First-principles data

HSE06 gives MgCd5S2Se4 (No. 8) a mean distance from Cd to its 4 nearest neighbours of 2.629 Å.